First-principles data

Crystal	Symmetry	Functional	Result
SrB₂Se₄	Cccm	PBE	volume 23 Å³ per atom
Ba3Ni2F10	Amm2	r2SCAN	density 5.02 g/cm³; energy above competing phases 39 meV/atom; cohesive energy 5.01 eV/atom